At the r2SCAN + spin-orbit coupling level, electrons in GeSi₂As₃ (space group #12) (remark: The undoped crystal's own electrons and holes change the coefficient by 10 μV/K or more up to 10¹⁸ per cm³ at 900 K, and the second set's often at heavier doping and lower temperature too. Those values hang on the gap, and on giving electrons and holes the same relaxation time. r2SCAN usually makes a gap too narrow. HSE06 gives these bands a gap of 1.24 eV) shows a (PF/τ)_max (300 K) of 9.6 ×10¹⁰ W/(m K² s), a (PF/τ)_max (600 K) of 25 ×10¹⁰ W/(m K² s) and a (PF/τ)_max (900 K) of 45 ×10¹⁰ W/(m K² s).

At the r2SCAN + spin-orbit coupling level, holes in Pd₄Zr₂HfSb₄ (space group #121) (remark: The undoped crystal's own electrons and holes change the coefficient by 10 μV/K or more up to 10¹⁸ per cm³ at 600 K and up to 10¹⁹ at 900 K, and the second set's often at heavier doping and lower temperature too. Those values hang on the gap, and on giving electrons and holes the same relaxation time. HSE06 gives these bands a gap of 0.77 eV) shows a (PF/τ)_max (300 K) of 19 ×10¹⁰ W/(m K² s), a (PF/τ)_max (600 K) of 45 ×10¹⁰ W/(m K² s) and a (PF/τ)_max (900 K) of 61 ×10¹⁰ W/(m K² s).

At the r2SCAN + spin-orbit coupling level, holes in Ag2BeSnS4 (space group I-42m) (remark: The undoped crystal's own electrons and holes change the coefficient by 10 μV/K or more up to 10¹⁹ per cm³ at 900 K, and the second set's often at heavier doping and lower temperature too. Those values, of which some even have their sign reversed, hang on the gap, and on giving electrons and holes the same relaxation time. r2SCAN usually makes a gap too narrow. HSE06 gives these bands a gap of 1.45 eV) shows a (PF/τ)_max (300 K) of 18 ×10¹⁰ W/(m K² s), a (PF/τ)_max (600 K) of 38 ×10¹⁰ W/(m K² s) and a (PF/τ)_max (900 K) of 51 ×10¹⁰ W/(m K² s).

According to r2SCAN + spin-orbit coupling, electrons in SnHgRb₂Te₄ (space group #121) (remark: The undoped crystal's own electrons and holes change the coefficient by 10 μV/K or more up to 10¹⁸ per cm³ at 900 K, and the second set's often at heavier doping and lower temperature too. Those values hang on the gap, and on giving electrons and holes the same relaxation time. r2SCAN usually makes a gap too narrow. HSE06 gives these bands a gap of 1.00 eV) has a peak thermoelectric power factor per relaxation time at 300 K for a thermopower magnitude of 100 μV/K or more of 2.2 ×10¹⁰ W/(m K² s), a peak thermoelectric power factor per relaxation time at 600 K for a thermopower magnitude of 100 μV/K or more of 6.0 ×10¹⁰ W/(m K² s) and a peak thermoelectric power factor per relaxation time at 900 K for a thermopower magnitude of 100 μV/K or more of 24 ×10¹⁰ W/(m K² s).

At the r2SCAN + spin-orbit coupling level, electrons in SrSc2O4 (space group Fd-3m) shows a (PF/τ)_max (300 K) of 7.9 ×10¹⁰ W/(m K² s), a (PF/τ)_max (600 K) of 22 ×10¹⁰ W/(m K² s) and a (PF/τ)_max (900 K) of 38 ×10¹⁰ W/(m K² s).

At the r2SCAN + spin-orbit coupling level, electrons in LaCuMgSe3 (space group P21/m) (remark: The undoped crystal's own electrons and holes change the coefficient by 10 μV/K or more up to 10¹⁸ per cm³ at 900 K, and the second set's often at heavier doping and lower temperature too. Those values hang on the gap, and on giving electrons and holes the same relaxation time. r2SCAN usually makes a gap too narrow. HSE06 gives these bands a gap of 1.49 eV) shows a (PF/τ)_max (300 K) of 3.5 ×10¹⁰ W/(m K² s), a (PF/τ)_max (600 K) of 9.2 ×10¹⁰ W/(m K² s) and a (PF/τ)_max (900 K) of 16 ×10¹⁰ W/(m K² s).

According to HSE06 + spin-orbit coupling, holes in BiGaNi₂Hf₂ (space group #122) has a (PF/τ)_max (300 K) of 15 ×10¹⁰ W/(m K² s), a (PF/τ)_max (600 K) of 38 ×10¹⁰ W/(m K² s) and a (PF/τ)_max (900 K) of 58 ×10¹⁰ W/(m K² s).

At the r2SCAN + spin-orbit coupling level, electrons in Al2GeTe4 (space group I-4) (remark: The undoped crystal's own electrons and holes change the coefficient by 10 μV/K or more up to 10¹⁸ per cm³ at 600 K and up to 10¹⁹ at 900 K, and the second set's often at heavier doping and lower temperature too. Those values hang on the gap, and on giving electrons and holes the same relaxation time. r2SCAN usually makes a gap too narrow. HSE06 gives these bands a gap of 0.88 eV) shows a peak thermoelectric power factor per relaxation time at 300 K for a thermopower magnitude of 100 μV/K or more of 6.0 ×10¹⁰ W/(m K² s) and a peak thermoelectric power factor per relaxation time at 600 K for a thermopower magnitude of 100 μV/K or more of 20 ×10¹⁰ W/(m K² s).

At the HSE06 + spin-orbit coupling level, holes in Sr2Zr3O8 (space group C2/m) shows a (PF/τ)_max (300 K) of 13 ×10¹⁰ W/(m K² s), a (PF/τ)_max (600 K) of 21 ×10¹⁰ W/(m K² s) and a (PF/τ)_max (900 K) of 23 ×10¹⁰ W/(m K² s).

According to HSE06 + spin-orbit coupling, electrons in CuAg₂AsO₄ (space group #1) has a (PF/τ)_max (300 K) of 3.9 ×10¹⁰ W/(m K² s), a (PF/τ)_max (600 K) of 10 ×10¹⁰ W/(m K² s) and a (PF/τ)_max (900 K) of 19 ×10¹⁰ W/(m K² s).

At the HSE06 + spin-orbit coupling level, holes in Ba₃As₂P (space group #189) shows a (PF/τ)_max (300 K) of 3.7 ×10¹⁰ W/(m K² s), a (PF/τ)_max (600 K) of 12 ×10¹⁰ W/(m K² s) and a (PF/τ)_max (900 K) of 19 ×10¹⁰ W/(m K² s).

According to r2SCAN + spin-orbit coupling, electrons in ZnAg₂Ba₂O₂Se₂ (space group #64) has a (PF/τ)_max (300 K) of 2.1 ×10¹⁰ W/(m K² s), a (PF/τ)_max (600 K) of 5.7 ×10¹⁰ W/(m K² s) and a (PF/τ)_max (900 K) of 9.7 ×10¹⁰ W/(m K² s).